Simulation summary

Q: What does r²SCAN+U give for As1 C1 Fe1 Li1 O7 (P1, triclinic)?
A: The cell volume V (22 atoms) is 280.7 Å³.

Q: What does r2SCAN give for Hf1 Mn1 Ru2 (P4/mmm, tetragonal)?
A: The volume of the conventional unit cell is 60.96 Å³ and the number of atoms in the cell is 4.